Calculated properties

Calculations on Dy7Ir2Te2 (Imm2) with r2SCAN, with a core hole yield a mean Te 3d5/2 binding energy with a core hole of 573.11 eV and a range of the Te 3d5/2 binding energies over the sites of 0.14 eV.